r2SCAN meta-GGA gives Hf27P16 (space group Immm) a total spin magnetic moment with spin-orbit coupling of 0.75 μB per formula unit.

r2SCAN meta-GGA gives V6SnSb (space group Amm2) a total spin magnetic moment with spin-orbit coupling of 0.25 μB per formula unit.

r2SCAN meta-GGA gives V4SnC2As (space group P-6m2) a total spin magnetic moment with spin-orbit coupling of 1.01 μB per formula unit.

r2SCAN meta-GGA predicts that Rb2ScPu3O12 (space group C2) has a total spin magnetic moment with spin-orbit coupling of 4.73 μB per formula unit.